Computed values

## InAlPd$_6$ (Fm-3m, no. 225)
r2SCAN+D3(BJ) results
density of states within about 0.4 eV of the Fermi level: 0.692 states/eV per atom

## Au$_2$FrAs (Cmcm, no. 63)
r2SCAN+rVV10 results
electron density of states mass: 0.47 m_e
effective density of conduction states at 300 K: 8.1e+18 per cm³
distance to the next conduction band: 0.13 eV
hole mass: 0.63 m_e
hole density of states mass: 2.3 m_e
effective density of valence states at 300 K: 9e+19 per cm³